First-principles data

- Ga$_2$ZnRh$_3$ in P4/mmm, No. 123: PET-OMat-S (machine-learned potential) volume of the conventional unit cell (Z = 1) 83.34 Å³
- ZnCuRhMg in Pmmm, No. 47: mBEEF volume of the conventional unit cell 54.63 Å³, number of atoms in the cell 4
- PbCuNi$_2$ in I4/mmm, No. 139: vdW-DF3-opt2 volume of the conventional unit cell 110.4 Å³, number of formula units Z 2
- PtRu$_2$ in P$\bar{6}$2m, No. 189: DFT-PBE volume of the conventional unit cell 86.02 Å³, number of formula units Z 2